DFT-PBE run on trigonal VMnFe2Co2 in P3m1, No. 156 finished: total spin moment = 8.31 μB/formula unit